Simulation summary

(101)-oriented MoSi2-type Ti2Pd surface (I4/mmm, #139), 8.8 Å film | PBEsol+DMFT | γ_el: 10.299 mJ/(mol K²)
trigonal Rh4NiCu (P3m1, #156), -2.4% uniaxial strain along [0001] | PBEsol+DMFT | γ_el: 44.586 mJ/(mol K²)
cubic VW (Pm-3m, #221) | PBEsol+DMFT | γ_el: 4.652 mJ/(mol K²)
orthorhombic Ru2Ir4CoCu (C222, #21) | PBEsol+DMFT | γ_el: 28.672 mJ/(mol K²)